DFT results

| Formula | Symmetry | Case | Functional | Valence band maximum below the vacuum level [eV] |
|---|---|---|---|---|
| (010) orthorhombic IGZO surface | Cmcm | outermost layer half a layer of In2O4, subsurface ZnGa, from the bulk band edges | DFT (r2SCAN) | 6.86 |